Calculations on Ca2Ni (C2/m) with r2SCAN+rVV10 yield an interband ε2 (3 eV) of 6.0 and an interband ε2 (5 eV) of 2.0.